CsKCd2P2 (P-3m1), (11-20) surface, 8.8 Å film by hybrid DFT (HSE06) => surface ionization potential 3.88 eV
YScO3 (R-3), (10-11) surface, 18.2 Å film by r²SCAN+D3(BJ)-ATM => surface ionization potential 4.80 eV
BaGa2Si2O8 (C2/c), (110) surface, ending in O over Si, from the bulk band edges by hybrid DFT (HSE06) => surface ionization potential 8.56 eV
As2Te3O11 (P-1), (010)-oriented surface, O-terminated, with Te, a half-occupied layer of O and As beneath, from the bulk band edges by r²SCAN+rVV10 => surface ionization potential 6.71 eV